β-gallium oxide, complex formed by oxygen-site nitrogen and gallium-site titanium / PBE0 (remark: N_O–Ti_Ga(+4) may not be converged) / binding energy (positive if they attract) (N_O(+3) + Ti_Ga(+1) → N_O–Ti_Ga(+4)): -1.40 eV
rhombohedral lanthanum aluminate, complex formed by lanthanum-site calcium and a lanthanum vacancy defect / DFT-HSE06 (remark: the host may rearrange around Ca_La–v_La(+1); a lower state of Ca_La–v_La(+1) may be missing) / binding energy (positive if they attract) (Ca_La(0) + v_La(+1) → Ca_La–v_La(+1)): 1.47 eV
3C-silicon carbide, complex formed by silicon-site aluminum and silicon-site boron / DFT-HSE06 (remark: Al_Si(0) may not be converged) / binding energy (positive if they attract) (Fermi level at the valence band's top): 0.40 eV / binding energy (positive if they attract) (between neutral defects): 0.40 eV
C (Fd-3m), B on C's site next to Be on C's site / DFT-HSE06 / binding energy (positive if they attract) (Fermi level at the valence band's top): 2.02 eV / binding energy (positive if they attract) (Fermi level at mid-gap): -0.58 eV / binding energy (positive if they attract) (Fermi level at the conduction band's bottom): -4.03 eV / binding energy (positive if they attract) (between neutral defects): 2.11 eV
GaAs (gallium arsenide), complex formed by gallium-site zinc and an arsenic vacancy defect / DFT-HSE06 (remark: the host may rearrange around Zn_Ga–v_As(-2); v_As can rearrange into a lower defect) / binding energy (positive if they attract) (Fermi level at the conduction band's bottom): 0.06 eV
2H-MoS2 (P63/mmc), N on S's site next to Re on Mo's site / DFT-r2SCAN (remark: the donor level of Re_Mo is probably too deep) / binding energy (positive if they attract) (N_S(-1) + Re_Mo(+1) → N_S–Re_Mo(0)): 0.50 eV
baddeleyite-type hafnium oxide, complex formed by hafnium-site barium and hafnium-site tin / DFT-HSE06 (remark: some electrons of Ba_Hf–Sn_Hf(-4) may be the host's own; the host may rearrange around Ba_Hf–Sn_Hf(-4)) / binding energy (positive if they attract) (Fermi level at the conduction band's bottom): -0.48 eV
wurtzite GaN (P63mc), Fe on Ga's site next to interstitial N / DFT-HSE06 / binding energy (positive if they attract) (Fermi level at the valence band's top): 0.56 eV / binding energy (positive if they attract) (Fermi level at mid-gap): 0.65 eV / binding energy (positive if they attract) (Fermi level at the conduction band's bottom): 0.60 eV / binding energy (positive if they attract) (between neutral defects): 1.05 eV
anatase TiO2 (I41/amd), Mg on Ti's site next to Nb on Ti's site / DFT-HSE06 (remark: the host may rearrange around Mg_Ti–Nb_Ti(+1)) / binding energy (positive if they attract) (Mg_Ti(0) + Nb_Ti(+1) → Mg_Ti–Nb_Ti(+1)): 0.04 eV
AlN (aluminum nitride), complex formed by aluminum-site beryllium and nitrogen-site carbon / DFT-HSE06 (remark: Be_Al–C_N(+6) can rearrange into a lower defect; Be_Al–C_N(+6) may not be converged; C_N(+5) may not be converged) / binding energy (positive if they attract) (Be_Al(0) + C_N(+5) + h⁺ → Be_Al–C_N(+6)): 3.96 eV
h-boron nitride (No. 194), complex formed by a nitrogen-on-boron antisite defect and a nitrogen-on-boron antisite defect / DFT-HSE06 (remark: N_B(+2) may not be converged) / binding energy (positive if they attract) (Fermi level at the valence band's top): -1.63 eV
m-zirconia, complex formed by zirconium-site aluminum and zirconium-site lanthanum / PBE0 / binding energy (positive if they attract) (Al_Zr(-1) + La_Zr(-1) → Al_Zr–La_Zr(-2)): 0.40 eV
low quartz (silica), complex formed by silicon-site magnesium and silicon-site zirconium / DFT-HSE06 (remark: Mg_Si–Zr_Si(0) has rearranged away from the named sites; the host may rearrange around Mg_Si–Zr_Si(0); the host may rearrange around Mg_Si(0)) / binding energy (positive if they attract) (Mg_Si(0) + Zr_Si(0) → Mg_Si–Zr_Si(0)): 2.06 eV
ZnTe (zinc telluride), complex formed by tellurium-site nitrogen and tellurium-site phosphorus / DFT-r2SCAN / binding energy (positive if they attract) (N_Te(-1) + P_Te(-1) → N_Te–P_Te(-2)): -0.41 eV
α-Al2O3 (R-3c), Cl on O's site next to Zr on Al's site / DFT-HSE06 / binding energy (positive if they attract) (Cl_O(+1) + Zr_Al(+1) → Cl_O–Zr_Al(+2)): -0.38 eV / binding energy (positive if they attract) (Cl_O(+1) + Zr_Al(0) → Cl_O–Zr_Al(+1)): 0.32 eV / binding energy (positive if they attract) (Cl_O(+1) + Zr_Al(-1) → Cl_O–Zr_Al(0)): 1.07 eV
CdTe (cadmium telluride), complex formed by tellurium-site chlorine and tellurium-site chlorine / DFT-HSE06 (remark: the host may rearrange around Cl_Te–Cl_Te(0)) / binding energy (positive if they attract) (Cl_Te(+1) + Cl_Te(+1) + 2 e⁻ → Cl_Te–Cl_Te(0)): 0.22 eV